DFT results

ZnCoMn2 (No. 99); DFT (r2SCAN); total magnetic moment: 1.01 μB per formula unit